orthorhombic Ni8Al2P [Immm, orthorhombic]; r2SCAN; ΔEf -0.42 eV atom⁻¹
cubic Li13In3 [Fd-3m, cubic]; r2SCAN; In 5s orbital occupancy per atom 1.4; normalized first moment of the occupied In 5s projected density of states about EF -5.37 eV; In 5p orbital occupancy per atom 3.4; normalized first moment of the occupied In 5p projected density of states about EF -1.32 eV
Ti3GaH [Pm-3m]; r2SCAN; absorptive part of the interband relative permittivity at 0.5 eV 83; absorptive part of the interband relative permittivity at 0.75 eV 62; absorptive part of the interband relative permittivity at 1 eV 48; absorptive part of the interband relative permittivity at 1.25 eV 38; absorptive part of the interband relative permittivity at 1.5 eV 26; absorptive part of the interband relative permittivity at 2 eV 17
tetragonal Th2Tl [I4/mcm, tetragonal]; PBEsol+SOC; SC gap 0.023 meV; superconducting London penetration depth 78 nm; coherence length 2300 nm; phonon-enhanced Sommerfeld coefficient 7.9 mJ/(K² mol of formula units); density of states at the Fermi level for both spins 0.80 per eV per atom; ωp 3.0 eV